First-principles data

compound	space group	functional	remark	result
hexagonal ScRbBr3	P6_3/mmc, No. 194	r²SCAN+rVV10	-	unit-cell volume 305.1 Å³; number of formula units Z 2
orthorhombic indium niobate (InNbO4)	Pnc2, No. 30	mBEEF	-	unit-cell volume (Z = 2) 147.3 Å³
Mn2FePdCo2	P4mm	SevenNet-l3i5 (machine-learned potential)	-	unit-cell volume (6 atoms) 77.60 Å³
α-quartz germanium dioxide	-	PET-OMAD-S+D3(BJ) (machine-learned potential)	-	unit-cell volume (Z = 3) 117.7 Å³
fcc argon	-	r²SCAN+D3(BJ)	-	unit-cell volume 148.6 Å³; number of atoms in the cell 4
orthorhombic ordered Sr0.5Ca1.5RhAgN	Fmmm, No. 69	r2SCAN	-	unit-cell volume (40 atoms) 796.7 Å³; volume per atom 19.92 Å³
Ge5C3	P-43m	GFN1-xTB (tight binding)	-	unit-cell volume (8 atoms) 122.5 Å³
orthorhombic Hf2ScCaN4	Imma, No. 74	r2SCAN	-	unit-cell volume (Z = 4) 388.8 Å³; volume per atom 12.15 Å³
orthorhombic Co3Ni2O8	Imm2, No. 44	r2SCAN	-	unit-cell volume (26 atoms) 253.0 Å³
rhombohedral lithium antimonate (LiSbO3)	R-3, No. 148	SevenNet-l3i5 (machine-learned potential)	-	unit-cell volume (hexagonal axes, 30 atoms) 353.0 Å³; volume per atom 11.77 Å³
monoclinic Mn2FeS4	C2/m, No. 12	HSE06	doubtful: the cell isn't fully relaxed	unit-cell volume 236.7 Å³; number of atoms in the cell 14; volume per atom 16.91 Å³
monoclinic SnSiO4	P2, No. 3	PET-MAD-S 1.6+D3(BJ) (machine-learned potential)	-	unit-cell volume 261.2 Å³; number of formula units Z 3